Na2TeCl3Br3 in R3m by PET-OMAD-S+D3(BJ) (machine-learned potential) -> volume of the unit cell (hexagonal axes, Z = 3) 778.4 Å³
La2Sb in I4/mmm by MACE-MPA-0 (machine-learned potential) -> volume of the unit cell (12 atoms) 394.3 Å³, volume per atom 32.86 Å³
ZrFe5B2 in Immm by DFT-r2SCAN -> volume of the unit cell (Z = 2) 178.9 Å³
LaV2Al20 in Fd-3m by r²SCANh -> volume of the unit cell 3027 Å³, number of atoms in the cell 184
LiY2Pt in Fm-3m by DFT-r2SCAN -> volume of the unit cell (Z = 4) 348.2 Å³, volume per atom 21.76 Å³
ZrSi3C4 in P3m1 by DFT-PBE -> volume of the unit cell 91.52 Å³, number of atoms in the cell 8
Li4Be3O5 in C2 by DFT-r2SCAN -> volume of the unit cell 179.0 Å³, number of atoms in the cell 24
Ta2Mn4Ba8Sb2O23 in I-4m2 by DFT-r2SCAN -> volume of the unit cell (Z = 2) 1088 Å³, volume per atom 13.95 Å³